Calculated properties

1. Sr2Cu2CoO2Se2 (I4/mmm): DFT-r2SCAN unsigned quadrupole coupling constant (QCC) of Cu 0.866 MHz, highest ν_NQR(Cu) 0.433 MHz, zz component of the Co electric-field-gradient tensor in its principal axis system -5.96 ×10²¹ V/m², asymmetry parameter of the electric field gradient at Co 0.00, unsigned quadrupole coupling constant (QCC) of Co 60.6 MHz, highest ν_NQR(Co) 13.0 MHz
2. Ba2Mg3Ga2 (C2/m): DFT-r2SCAN heat of formation -0.27 eV atom⁻¹
3. Hf₂VNi (P4/mmm, No. 123): DFT-r2SCAN N(E_F) with SOC 0.93 per eV per atom, cohesive energy E_c including the spin-orbit interaction 5.53 eV atom⁻¹
4. Ti3Ga (I4/mmm), +1% biaxial strain in the (001) plane: DFT-PBEsol D(E) averaged from about 0.2 eV below to about 0.2 eV above E_F 0.964 states/eV per atom, average electron speed at the Fermi level 2.469 10⁵ m/s, E_strained − E_unstrained 1.793 meV/atom, average in-plane stress (tensile positive) 2.072 GPa